Within r²SCAN, triclinic BaGeB2S6 (P1) is found to have an electron mass (at 17° from the normal to the ab plane) of 0.65 m_e, an electron mass (at 17° from b) of 2.4 m_e and an electron mass (at 16° from a) of 5.1 m_e. orthorhombic FrRbAu2 (Amm2) was studied in r²SCAN, where its electron mass (along a) equals 0.14 m_e, its electron mass (along c) equals 0.22 m_e and its electron mass (along b) equals 0.40 m_e. Within r2SCAN+U+rVV10, trigonal K2LiCrBr6 (P-3m1) is found to have an electron mass (in the ab plane) of 1.7 m_e. Within r²SCAN, tetragonal ordered LiTiPtGa0.5Al0.5 (P-4m2) is found to have an electron mass (in the ab plane) of 1.0 m_e and an electron mass (along c) of 0.76 m_e.